Computed values

| Formula | Symmetry | Theory | Calculated band gap [eV] | lab value |
|---|---|---|---|---|
| chalcopyrite CdSiAs2 | - | GW (G0W0@HSE06) | 1.7 | band gap = 1.6 eV |
| CaAl2SiO6 | Cc, monoclinic | GW (G0W0@r2SCAN) | 8.1 | - |
| Au2HgSiS2Se2 | C2, monoclinic | DD-RSH-CAM+SOC | 2.5 | - |
| GaAlAsP | R3m, rhombohedral | hybrid DFT (HSE06) | 2.1 | - |